First-principles data

compound, symmetry, theory, remark, calculated Eg [eV]
tetragonal GdTmP₂O₈, I4̄m2, r²SCAN, 4f levels left out, 5.33